Computed values

Within r2SCAN+SOC, Sn substituting for Zn in Ti4AuZnC2 in P-6m2 (1 in 4) is found to have a ΔE_sub of -1.29 eV.